When Mg5Au3Zn (space group P63/mcm) is calculated with DFT-r2SCAN, the states at Fermi level with spin-orbit coupling is 0.30 per eV per atom. When Ti$_{2}$TaRh (space group P4/mmm, tetragonal) is calculated with DFT-r2SCAN, the states at Fermi level with spin-orbit coupling is 0.87 per eV per atom and the cohesive energy with spin-orbit coupling is 5.98 eV/atom. We ran r²SCAN+rVV10 on Bi3AsTe2 (space group C2/c) and found that its states at Fermi level with spin-orbit coupling is 0.37 per eV per atom. When Sn$_{3}$Te$_{2}$S (space group C2/c, monoclinic) is calculated with r²SCAN+rVV10, the states at Fermi level with spin-orbit coupling is 0.003 per eV per atom. When PuNiP (space group P6$_{3}$/mmc, hexagonal) is calculated with DFT-r2SCAN, the states at Fermi level with spin-orbit coupling is 1.59 per eV per atom. When RbNiPaTe$_{3}$ (space group P2$_{1}$/m, monoclinic) is calculated with r²SCAN+rVV10, the states at Fermi level with spin-orbit coupling is 0.49 per eV per atom. We ran r²SCAN+rVV10 on Tl$_{5}$Ca$_{3}$Br$_{12}$ (space group P$\bar{6}$2m, hexagonal) and found that its states at Fermi level with spin-orbit coupling is 0.35 per eV per atom. We ran DFT-r2SCAN on Au$_{2}$Zn$_{3}$Ga (space group Pmc2$_{1}$, orthorhombic) and found that its states at Fermi level with spin-orbit coupling is 0.27 per eV per atom. When PdPtCuIn (space group Pmmm, orthorhombic) is calculated with DFT-r2SCAN, the states at Fermi level with spin-orbit coupling is 0.22 per eV per atom. When CaIrSn (space group P$\bar{6}$2m, hexagonal) is calculated with DFT-r2SCAN, the states at Fermi level with spin-orbit coupling is 0.50 per eV per atom. When Sr2Pt2Ag (space group C2/c) is calculated with DFT-r2SCAN, the states at Fermi level with spin-orbit coupling is 0.34 per eV per atom. We ran DFT-r2SCAN on SrMgAlSn$_{2}$ (space group I$\bar{4}$m2, tetragonal) and found that its states at Fermi level with spin-orbit coupling is 0.30 per eV per atom.